First-principles data

a diiron arsenide(101) slab (space group P4/nmm, no. 129) (Fe termination above Fe and As) was studied in r2SCAN, where its local moment on the iron atoms nearest the surface equals 2.44 μ_B.
The (001) surface of Li2Cu2TeO6 (space group C2/m) (ending in half a plane of Li over 2 O, pattern: 2 of 2 that end so) was studied in r2SCAN, where its local moment on the copper atoms nearest the surface equals 0.65 μ_B.
The (011) surface of monoclinic wolframite-type CuWO4 (space group P2/c) (ending in O over Cu) was studied in r2SCAN, where its local moment on the copper atoms nearest the surface equals 0.63 μ_B.
a TbCo3B2(11-20) slab (space group P6/mmm, no. 191) (half a plane of Co termination above TbCoB2) was studied in r2SCAN (remark: 4f moments left out), where its local moment on the cobalt atoms nearest the surface equals 1.38 μ_B.
a ZrMnIr(101) slab (space group Imma, no. 74) (half a plane of Mn termination above Zr) was studied in r2SCAN, where its local moment on the manganese atoms nearest the surface equals 4.16 μ_B.
Within r2SCAN+rVV10, a Eu4OBr6(10-10) slab (space group P63mc, no. 186) (Br termination above 2 Br) is found to have a local moment on the europium atoms nearest the surface of 6.68 μ_B.
The (010) surface of Sr4FeSbO8 (space group Cmmm) (ending in 2 O over 2 Sr) was studied in r2SCAN+U, where its local moment on the iron atoms nearest the surface equals 3.95 μ_B.
a V2SiO4(010) slab (space group Pnma, no. 62) (half a plane of V termination above O) was studied in r2SCAN+U, where its local moment on the vanadium atoms nearest the surface equals 2.05 μ_B.